rhombohedral LiSr3TaO6 [R-3c, rhombohedral] by HSE => computed direct gap Eg^dir 5.43 eV, computed electronic band gap Eg with SOC included 5.43 eV, volumetric mass density 5.85 g/cc, ΔE vs. competing phases -16 meV atom⁻¹